Computed values

With PBE+D3, we obtain for chrysoberyl (Al2BeO4) a cell volume V of 229.9 Å³ and a number of formula units Z of 4.